{"formula": "tetragonal MnNi2Sb2Ti", "sg": "I-42d, #122", "xc": "PBE", "volume of the unit cell [Å³]": 420.2, "number of formula units Z": 4}
{"formula": "orthorhombic B2FeMn", "sg": "Imm2, #44", "xc": "OFR2", "volume of the unit cell [Å³]": 66.70, "number of atoms in the cell": 8}
{"formula": "In2MoO3", "sg": "P3", "xc": "r2SCAN", "volume of the conventional unit cell (54 atoms) [Å³]": 969.3}
{"formula": "CsLuS2", "sg": "R-3m", "xc": "r2SCAN", "conventional cell volume (hexagonal axes) [Å³]": 335.0, "number of atoms in the cell": 12}
{"formula": "monoclinic As3Ba3Rh", "sg": "C2/m, #12", "xc": "r2SCAN", "unit cell volume [Å³]": 815.1, "number of formula units Z": 4, "volume per atom [Å³]": 29.11}
{"formula": "monoclinic MgPtRh6", "sg": "C2/m, #12", "xc": "PBEsol", "unit-cell volume (Z = 2) [Å³]": 224.4}
{"formula": "trigonal Cu2LaSi2Y", "sg": "P-3m1, #164", "xc": "PBEsol", "unit cell volume (Z = 1) [Å³]": 115.6}
{"formula": "monoclinic CuLuS2", "sg": "P2/m, #10", "xc": "r2SCAN", "cell volume (Z = 2) [Å³]": 156.6}
{"formula": "orthorhombic ordered Cd0.5Zn0.5Cl2", "sg": "Cmcm, #63", "xc": "r2SCAN+rVV10", "unit cell volume (24 atoms) [Å³]": 572.9}
{"formula": "triclinic S4SnTe", "sg": "P-1, #2", "xc": "SevenNet-l3i5+D3(BJ) (machine-learned potential)", "unit cell volume [Å³]": 564.3, "number of formula units Z": 4, "volume per atom [Å³]": 23.51}
{"formula": "trigonal Bi2CsRbZn2", "sg": "P-3m1, #164", "xc": "PBEsol+D3(BJ)", "unit cell volume [Å³]": 206.1, "number of formula units Z": 1}
{"formula": "Pd", "xc": "PBE", "unit cell volume (4 atoms) [Å³]": 61.30}
{"formula": "orthorhombic PdTh", "sg": "Pnma, #62", "xc": "PBEsol", "volume of the unit cell [Å³]": 188.3, "number of formula units Z": 4}
{"formula": "orthorhombic Ba2GaO6Ta", "sg": "Cmcm, #63", "xc": "r2SCAN", "volume of the conventional unit cell (Z = 4) [Å³]": 526.8}
{"formula": "rhombohedral AlAs2Ga3P2", "sg": "R3m, #160", "xc": "GFN1-xTB (tight binding)", "unit cell volume (hexagonal axes) [Å³]": 544.2, "number of formula units Z": 3, "volume per atom [Å³]": 22.68}
{"formula": "trigonal IO6PtTl", "sg": "P312, #149", "xc": "r2SCAN", "unit cell volume [Å³]": 146.8, "number of formula units Z": 1}
{"formula": "rhombohedral Au4Pt18Sr3", "sg": "R-3m, #166", "xc": "r2SCAN", "cell volume (hexagonal axes) [Å³]": 1388, "number of atoms in the cell": 75, "volume per atom [Å³]": 18.50}
{"formula": "monoclinic O3SiZn", "sg": "C2/m, #12", "xc": "PBEsol", "cell volume [Å³]": 240.3, "number of formula units Z": 4, "volume per atom [Å³]": 12.02}
{"formula": "triclinic Cl4I6O7S2", "sg": "P1, #1", "xc": "r2SCAN+D4", "unit cell volume [Å³]": 524.0, "number of atoms in the cell": 19, "volume per atom [Å³]": 27.58}
{"formula": "K2TlBr3", "sg": "Immm", "xc": "mBEEF", "cell volume V (Z = 2) [Å³]": 451.9}
{"formula": "TiWN", "sg": "P3m1", "xc": "r2SCAN", "volume of the unit cell [Å³]": 36.26, "number of formula units Z": 1}
{"formula": "tetragonal Cr2Ga2Y", "sg": "I4/mmm, #139", "xc": "PBEsol", "volume of the unit cell [Å³]": 168.1, "number of atoms in the cell": 10, "volume per atom [Å³]": 16.81}
{"formula": "orthorhombic Cr3FO7Re", "sg": "Amm2, #38", "xc": "r2SCAN", "unit-cell volume [Å³]": 245.8, "number of atoms in the cell": 24}
{"formula": "CrGdO4 zircon", "xc": "r2SCAN", "cell volume V (24 atoms) [Å³]": 325.7, "volume per atom [Å³]": 13.57}